| Crystal | Space group | Method | Result |
|---|---|---|---|
| tetragonal Pb2Mg2SSe3 | P4mm | DFT-PBEsol | unit cell volume 192.2 Å³; number of atoms in the cell 8; volume per atom 24.03 Å³ |
| Ag4SiCS6 | Pm | DFT-r2SCAN | cell volume V 244.3 Å³; number of formula units Z 1 |
| cubic Ba2BeH6 | Fm-3m | r2SCANh | cell volume V 456.8 Å³; number of formula units Z 4 |
| rhombohedral CdIn4As4O | R3m | DFT-PBE | cell volume (hexagonal axes) 815.4 Å³; number of atoms in the cell 30 |
| K2MnI6 | Fm-3m | DFT-HSE06 | cell volume (36 atoms) 1459 Å³ |
| tetragonal Sn4GeS5 | I4 | DFT-r2SCAN | volume of the unit cell (20 atoms) 483.8 Å³ |
| cubic ScTi3C4 | Pm-3m | DFT-r2SCAN | cell volume V (8 atoms) 85.44 Å³; volume per atom 10.68 Å³ |
| sursassite Mn2Al3Si3O11(OH)3 | - | r2SCAN+rVV10 | unit cell volume (Z = 2) 450.0 Å³ |
| CaThF6 | P-6m2 | DFT-HSE06 | unit-cell volume (8 atoms) 104.6 Å³; volume per atom 13.07 Å³ |
| cubic Ra2LuAsO6 | Fm-3m | DFT-r2SCAN | cell volume 560.4 Å³; number of formula units Z 4 |
| monoclinic TaNb3C4 | C2/m | PET-OMat-S (machine-learned potential) | unit cell volume 182.1 Å³; number of formula units Z 2; volume per atom 11.38 Å³ |
| hexagonal Sr3AlPO3 | P63/mmc | SevenNet-0 (machine-learned potential) | unit cell volume 352.2 Å³; number of formula units Z 2 |